Calculations on the Al self-interstitial (Al_{i}) in ordered Ga0.5Al0.5Sb in P-4m2, no. 115 with HSE06 (remark: further charges may be stable) yield a (+1/0) defect level below the bottom of the conduction band of 0.01 eV.
With r2SCAN with HSE06 band edges, we obtain for H at an interstitial site (H_{i}) in γ-tin nitride a (+1/0) defect level below the bottom of the conduction band of 0.01 eV.
Calculations on H at an interstitial site (H_{i}) in Ti2RbBr9 in P2/c, no. 13 with DD-RSH-CAM yield a (+1/0) defect level below the bottom of the conduction band of 2.25 eV and a (0/-1) defect level above the top of the valence band of 2.11 eV.